First-principles data

Formula  Space group  System  Functional  Remark  Heat of formation [eV per atom]  lab value
rhombohedral CaHg2O6Te  R-3  -  r²SCAN  -  -1.35  -
orthorhombic AgAuF4  Pmmm  superlattice period 1 + 1  rev-vdW-DF2  -  -0.98  -
tetragonal Ca2CsKSb2  P4mm  -  r2SCAN+rVV10  -  -0.99  -
monoclinic F7PtY  P21  -  r2SCAN0  -  -2.95  -
hexagonal Al3Pd2Y  P6/mmm  -  PBEsol  -  -0.87  -
tetragonal CaO5Sc2Sr  P4/mmm  -  r²SCAN  -  -3.43  -
PdAuAgSn2  P3m1  -  HSE06  -  -0.19  -
rhombohedral CsI6LuRb2  R3  -  rev-vdW-DF2  -  -1.76  -
monoclinic NSe5Ti4  C2/m  -  r²SCAN  -  -1.34  -
orthorhombic Mg4SSe2Te  Amm2  -  LDA+SOC  -  -1.17  -
Co3Ni2Ga4Ge2  Immm  -  r²SCAN  -  -0.18  -
bixbyite In2O3  Ia-3  -  optB88-vdW  doubtful: it includes the strain energy of another functional's geometry  -1.80  formation enthalpy -930.9 kJ/mol (298 K)
monoclinic In2Te3  Cm  -  r2SCAN+rVV10  -  -0.38  In2Te3 (F-43m): formation enthalpy -47 kcal/mol (298 K)
rhombohedral InO3Y  R-3  -  r²SCAN  -  -2.81  -
TaV3Mo4  Pmmm  -  PBEsol  -  -0.12  -
TiRuSi  P-62m  -  PBEsol  -  -0.87  -
cubic K2S3Sn2  I213  -  r2SCAN+rVV10  -  -0.91  -
tetragonal LiSe2Tl  I-42d  -  r2SCAN+rVV10  -  -0.72  -
orthorhombic In2Mg2Ni  Ibam  -  r²SCAN  -  -0.13  -
trigonal C6Pb2Ta7  P-3m1  -  r²SCAN  -  -0.54  -
orthorhombic P3Pt2Sr3  Cmcm  -  r²SCAN  -  -1.19  -
hexagonal HfPtZn  P-62m  -  HSE06  -  -0.90  -
SbAsO4  P21/c  -  r²SCAN  -  -1.32  -
margarite-2M1 (Al4CaH2O12Si2)  -  -  r²SCAN  -  -2.96  formation enthalpy -6239.6 kJ/mol (margarite, 298.15 K)
hexagonal Al3Au2Sr  P6/mmm  -  optB88-vdW  -  -0.59  -
AuAg4  I4/mmm  -  r2SCAN+SOC  doubtful: it includes the strain energy of another functional's geometry  -0.03  -
trigonal AlN3P3Sb5  P3m1  -  PBEsol  doubtful: it relaxed to a cell whose proportions differ from the given one's by over 8%  0.27  -
tetragonal Se4TeZn5  I-4m2  -  HSE06  -  -0.81  -
cubic CTi3W  Pm-3m  -  r²SCAN  -  -0.25  -
rhombohedral C5Si3W2  R3m  -  rev-vdW-DF2  doubtful: it includes the strain energy of another functional's geometry  0.10  -
monoclinic IrK2O12Os3  C2  -  r²SCAN  -  -1.25  -
A15 Cr3Si  -  -  optB86b-vdW  -  -0.34  formation enthalpy -138.1 kJ/mol (A15)